DFT results

Task: estimate the TM result for Sc3BiN2 (P63/mmc) (on the lattice of Sc3InN2).
Answer: density of states within about 0.4 eV of the Fermi level 0.383 states/eV per atom